Crystal & Space group & Functional & Magnetic moment [μB/formula unit] \\
\hline
Mo₄PdP₅ & P6₃/mmc & r²SCAN & 0.00 \\